First-principles data

| Crystal | Symmetry | Case | Functional | Result |
|---|---|---|---|---|
| monoclinic SnHgCu$_2$SeS$_3$ | Cm | hole carriers | HSE06 + SOC | maximum PF/τ at 300 K 13 ×10¹⁰ W/(m K² s); maximum PF/τ at 600 K 39 ×10¹⁰ W/(m K² s); maximum PF/τ at 900 K 67 ×10¹⁰ W/(m K² s) |
| monoclinic AsIO$_5$ | Cc | - | r2SCAN shifted to the HSE06 gap | direct optical absorption onset E$_{onset}$ at 1 μm⁻¹ 3.96 eV; calculated excess of the optical onset over the energy gap 0.06 eV; direct optical absorption onset E$_{onset}$ at 10 μm⁻¹ 4.23 eV; α at 589 nm (direct transitions only) 0.00 per μm; maximum theoretical PV efficiency for a 0.5-micrometer-thick absorber (direct absorption only) 0.0 % |